Calculated properties

Ag4Cu, (0001) slab, film thickness ~11 Å, {111}-oriented with respect to the parent cubic axes, Li in place of the outermost Ag / LDA / average DOS within approximately ±0.2 eV of the Fermi level: 0.387 states/eV per atom
(0 0 1) La2In surface (space group Pnma), slab thickness = 9.8 Å / BLYP / average DOS within approximately ±0.2 eV of the Fermi level: 1.306 states/eV per atom
C15 TaCr2 / WC / average DOS within approximately ±0.2 eV of the Fermi level: 0.990 states/eV per atom
Ag3Al (space group Cmmm) / optPBE-vdW / average DOS within approximately ±0.2 eV of the Fermi level: 0.279 states/eV per atom / mean Fermi velocity ⟨v_F⟩: 9.842 10⁵ m/s
Lu3CAs (space group Cmcm), cell parameters taken from Sc3CAs / r2SCAN+SOC / average DOS within approximately ±0.2 eV of the Fermi level: 0.600 states/eV per atom
FePb (space group P6/mmm), up-up-down spin configuration / GGA-PBEsol / average DOS within approximately ±0.2 eV of the Fermi level: 1.211 states/eV per atom / near-E_F spin polarization: 10.37 % / largest single-site spin moment (m_max): 2.047 μB
TiCoSn (space group P-62m) / r²SCAN / average DOS within approximately ±0.2 eV of the Fermi level: 0.429 states/eV per atom / near-E_F spin polarization: 65.90 % / largest single-site spin moment (m_max): 1.092 μB
hexagonal close-packed nickel / r2SCAN-L / average DOS within approximately ±0.2 eV of the Fermi level: 1.856 states/eV per atom / mean Fermi velocity ⟨v_F⟩: 2.274 10⁵ m/s / near-E_F spin polarization: -82.62 % / largest single-site spin moment (m_max): 0.672 μB; vs experimental value: Ni (fcc, Fm-3m): ordered moment 0.6 μB (for Ni, 0 K, neutron diffraction)
Pt2B (space group P6_3/mmc), ε_biax = +0.75% in the (0001) plane / r²SCAN / average DOS within approximately ±0.2 eV of the Fermi level: 0.534 states/eV per atom / strain energy: 1.455 meV/atom / average in-plane stress (σ_xx + σ_yy)/2 (tensile > 0): 2.415 GPa
Co4Al3Ge (space group P4/mmm), at p = 10 GPa / r²SCAN / average DOS within approximately ±0.2 eV of the Fermi level: 0.310 states/eV per atom / near-E_F spin polarization: 56.29 % / largest single-site spin moment (m_max): 0.744 μB
ordered Si0.5Sn0.5 (space group R-3m), +0.5% [0001] uniaxial strain / OFR2 / average DOS within approximately ±0.2 eV of the Fermi level: 0.215 states/eV per atom / mean Fermi velocity ⟨v_F⟩: 4.496 10⁵ m/s / strain energy: 0.048 meV/atom / tension-positive uniaxial stress: 0.542 GPa
Nb2V3Fe (space group R-3m) / r²SCAN / average DOS within approximately ±0.2 eV of the Fermi level: 0.823 states/eV per atom